First-principles data

With HSE06 + spin-orbit coupling, we obtain for electron carriers in SrTe₃O₈ in P4₂/m, no. 84 a thermopower at 300 K for a doping level of 1e+18 cm⁻³ of -528 uV/K, a thermopower at 300 K for a doping level of 1e+19 cm⁻³ of -332 uV/K, a thermopower at 300 K for a doping level of 1e+20 cm⁻³ of -154 uV/K and a thermopower at 300 K for a doping level of 1e+21 cm⁻³ of -48 uV/K.